Calculated properties

Formula, Space group, Theory, Remark, Result
vacancy-ordered double perovskite rubidium hexachlorotitanate, -, LDA, -, unit-cell volume 877.4 Å³; number of formula units Z 4
TiSn4S8Se2, C2/m, PET-OMat-S+D3(BJ) (machine-learned potential), -, unit-cell volume (Z = 2) 676.6 Å³
cubic VMnK2Cl6, "Fm-3m, No. 225", r2SCAN+U, -, unit-cell volume 1002 Å³; number of atoms in the cell 40
MgCdHfGeO6, R3, PET-OMat-S (machine-learned potential), -, unit-cell volume (hexagonal axes) 342.1 Å³; number of formula units Z 3; volume per atom 11.40 Å³
trigonal Sr2GeMnO6, "P-3m1, No. 164", PBEsol, not the ground state, unit-cell volume (10 atoms) 123.6 Å³; volume per atom 12.36 Å³
trigonal Ga2InAs3, "P3m1, No. 156", PET-OMAD-S (machine-learned potential), -, unit-cell volume 147.4 Å³; number of formula units Z 1; volume per atom 24.57 Å³
triclinic BeH2B2O5, "P1, No. 1", r2SCAN0, -, unit-cell volume 89.00 Å³; number of formula units Z 1; volume per atom 8.900 Å³
NH3OF4, P1, r2SCAN+rVV10, -, unit-cell volume (Z = 1) 96.57 Å³
W2N3, C2/m, r2SCAN, -, unit-cell volume (20 atoms) 217.0 Å³; volume per atom 10.85 Å³
Pb4SSe3, P4/mmm, HSE06, -, unit-cell volume 229.6 Å³; number of formula units Z 1
tetragonal Hg2Pt5Ti, "I4/mmm, No. 139", r2SCAN, -, unit-cell volume (16 atoms) 263.2 Å³
Cd2Zn3SSe4, Cm, MACE-MPA-0 (machine-learned potential), -, unit-cell volume (20 atoms) 507.4 Å³
orthorhombic AgPdRhHf, "Pmmm, No. 47", PET-OMAD-S (machine-learned potential), -, unit-cell volume 62.82 Å³; number of formula units Z 1
CsRbAgBi, P21/m, r2SCAN, -, unit-cell volume (8 atoms) 336.2 Å³; volume per atom 42.02 Å³
orthorhombic NiCoTaHf, "Amm2, No. 38", rev-vdW-DF2, -, unit-cell volume 119.6 Å³; number of formula units Z 2; volume per atom 14.95 Å³
tetragonal scheelite bismuth vanadate, "I41/a, No. 88", r2SCAN+rVV10, -, unit-cell volume (Z = 4) 301.6 Å³
W3Mo4, C2/m, MACE-MPA-0 (machine-learned potential), -, unit-cell volume 221.6 Å³; number of formula units Z 2
tetragonal ZnMnLa2As2O2, "P-4m2, No. 115", PBEsol, -, unit-cell volume 145.8 Å³; number of formula units Z 1; volume per atom 18.22 Å³
chalcopyrite copper gallium sulfide, "I-42d, No. 122", PBEsol, -, unit-cell volume 292.6 Å³; number of atoms in the cell 16; volume per atom 18.29 Å³
monoclinic Si3N2H3Cl7, "Cm, No. 8", r2SCAN+D4, -, unit-cell volume (Z = 2) 696.6 Å³; volume per atom 23.22 Å³
tetragonal ZnSeO4 (zinc selenate), "I41/a, No. 88", r2SCAN+D3(BJ), -, unit-cell volume (24 atoms) 274.7 Å³
orthorhombic AlO (aluminum monoxide), "Immm, No. 71", PET-OMat-S+D3(BJ) (machine-learned potential), -, unit-cell volume (8 atoms) 100.8 Å³
hexagonal CuBaSb, "P63/mmc, No. 194", CHGNet 0.3.0+D3(BJ) (machine-learned potential), -, unit-cell volume 168.0 Å³; number of formula units Z 2
cubic Cu7Ni, "Fm-3m, No. 225", PET-OMat-S (machine-learned potential), -, unit-cell volume (Z = 4) 372.0 Å³; volume per atom 11.62 Å³
orthorhombic ordered PbHf0.125Ti0.875O4, "Fmm2, No. 42", HSE06, -, unit-cell volume 2327 Å³; number of atoms in the cell 192
Pb2FeReO6, Imma, r2SCAN+U, -, unit-cell volume (Z = 4) 554.4 Å³
monoclinic ScLuCl4Br2, "C2, No. 5", PET-MAD-S 1.6+D3(BJ) (machine-learned potential), -, unit-cell volume (16 atoms) 459.2 Å³
orthorhombic Ni2CoMn, "Pmmm, No. 47", PET-OMat-S (machine-learned potential), -, unit-cell volume 45.47 Å³; number of formula units Z 1
orthorhombic Hg5SSe2Te2, "Imm2, No. 44", MS2, -, unit-cell volume 611.7 Å³; number of formula units Z 2; volume per atom 30.59 Å³
trigonal MnBr2 (manganese(II) bromide), "P-31m, No. 162", r2SCAN+U+rVV10, -, unit-cell volume 232.4 Å³; number of formula units Z 3
BaTcN3, Cmcm, MS-PBEl, -, unit-cell volume 329.6 Å³; number of formula units Z 4
trigonal SrAs2O6, "P-31m, No. 162", r2SCAN, -, unit-cell volume (9 atoms) 112.6 Å³